Simulation summary

Within DFT-HSE06, Sc2Al (space group I4/mmm) is found to have a volume of the conventional unit cell (Z = 2) of 128.2 Å³.